Simulation summary

Ga5InSr5 (No. 187)
functional: r2SCAN
density of states at the Fermi energy: 0.59 per eV per atom